## CsCl-type thallium monobromide
revPBE results
unit cell volume (Z = 1): 71.94 Å³

## LaAuZnAl2 in I-4m2
BLYP results
volume of the conventional unit cell (Z = 2): 219.8 Å³
volume per atom: 21.98 Å³

## neodymium gallium borate in #155
DFT-HSE06 results
volume of the unit cell (hexagonal axes): 588.0 Å³
number of formula units Z: 3

## Ga$_{16}$Ru$_7$Sc$_6$ in #225
DFT-r2SCAN results
unit cell volume: 1873 Å³
number of atoms in the cell: 116

## Pb$_2$GeSn in #156
DFT-PBE results
unit cell volume: 139.1 Å³
number of formula units Z: 1

## ZrHf$_3$Si$_2$N$_2$ in #6
DFT-PBEsol results
volume of the conventional unit cell: 117.9 Å³
number of formula units Z: 1
volume per atom: 14.73 Å³

## Ag$_2$RhSc in #139
DFT-r2SCAN results
volume of the unit cell: 133.3 Å³
number of atoms in the cell: 8

## Ga$_6$Fe$_6$Dy in #71
DFT-r2SCAN results
cell volume (26 atoms): 368.7 Å³
volume per atom: 14.18 Å³

## Al$_2$Co$_5$V in #166
MACE-MPA-0 (machine-learned potential) results
volume of the unit cell (hexagonal axes): 279.0 Å³
number of formula units Z: 3

## dialuminum trisulfide in #8
HSE06+D3(BJ) results
unit cell volume: 187.3 Å³
number of formula units Z: 2
volume per atom: 18.73 Å³

## MoNbS$_2$Se$_2$ in #156
PBE+D3(BJ) results
volume of the conventional unit cell (Z = 1): 115.0 Å³

## Hg$_4$SSe$_3$ in #6
Stillinger-Weber (force field) results
cell volume V: 218.8 Å³
number of formula units Z: 1